{"formula": "Ba₃GeS₅", "sg": "Pnma, #62", "case": "T = 300 K", "xc": "r2SCAN+rVV10", "phonon frequency below which 50% of the heat is carried [1/cm]": 32, "phonon frequency below which 90% of the heat is carried [1/cm]": 86}
{"formula": "Na₃BiO₄", "sg": "P2/c, #13", "case": "T = 600 K", "xc": "r2SCAN", "phonon frequency below which 50% of the heat is carried [1/cm]": 52, "phonon frequency below which 90% of the heat is carried [1/cm]": 319}
{"formula": "CuScSe2", "sg": "C2/m", "case": "at 300 K", "xc": "r2SCAN", "phonon frequency below which 50% of the heat is carried [1/cm]": 38, "phonon frequency below which 90% of the heat is carried [1/cm]": 114}
{"formula": "Sr3CdPtO6", "sg": "R-3c", "case": "at 300 K", "xc": "r2SCAN", "phonon frequency below which 50% of the heat is carried [1/cm]": 62, "phonon frequency below which 90% of the heat is carried [1/cm]": 165}
{"formula": "CaTi₂SnO₆", "sg": "Amm2, #38", "case": "T = 600 K", "xc": "r2SCAN", "phonon frequency below which 50% of the heat is carried [1/cm]": 74, "phonon frequency below which 90% of the heat is carried [1/cm]": 469}
{"formula": "rock-salt MgS", "sg": "Fm3̄m, #225", "case": "T = 600 K", "xc": "r2SCAN", "phonon frequency below which 50% of the heat is carried [1/cm]": 137, "phonon frequency below which 90% of the heat is carried [1/cm]": 250}
{"formula": "La₂MgZnS₅", "sg": "Cmc2₁, #36", "case": "T = 600 K", "xc": "r2SCAN", "phonon frequency below which 50% of the heat is carried [1/cm]": 47, "phonon frequency below which 90% of the heat is carried [1/cm]": 123}
{"formula": "Ba₃Pt₂ZrO₉", "sg": "P6₃/mmc, #194", "case": "T = 300 K", "xc": "r2SCAN", "phonon frequency below which 50% of the heat is carried [1/cm]": 56, "phonon frequency below which 90% of the heat is carried [1/cm]": 261}